DFT results

* Sn2GeGa5 (P3m1, no. 156): r2SCAN meta-GGA (remark: doubtful: two programs disagree under PBEsol) cell volume 192.1 Å³, number of formula units Z 1
* Fe3Pt4Cu (P4/mmm, no. 123): HSE03 conventional cell volume (Z = 1) 112.3 Å³, volume per atom 14.04 Å³
* MnRh16Pt7 (Cm): r2SCAN meta-GGA volume of the unit cell (Z = 2) 680.6 Å³
* Ca2PdIr3Ge2P2 (C2, no. 5): r2SCAN meta-GGA unit cell volume 342.5 Å³, number of formula units Z 2, volume per atom 17.13 Å³